## Cs2NaNi3RhTe6 (R-3m, #166), temperature: 300, bands: hse06, doping: 19
Boltzmann transport at a constant relaxation time (r²SCAN's bands fitted to HSE06's, with spin-orbit coupling) results
S (ne = 10¹⁹ cm⁻³, T = 300 K, constant τ): -401 uV/K
conductivity mass of electrons (n = 10¹⁹ cm⁻³, T = 300 K): 0.84 m0
electron Fermi-surface complexity factor (carrier density 10¹⁹ cm⁻³, T = 300 K): 4.4
(S²σ)_max for electron doping (CRTA, τ = 10 fs, T = 300 K): 16.0 μW/(cm K²)
peak thermoelectric power factor (PF) for electrons along the most favorable axis at room temperature with a constant relaxation time of 10 fs: 19.9 μW/(cm K²)
n-type power factor anisotropy at room temperature (best-axis peak over worst-axis value at the same doping): 2.4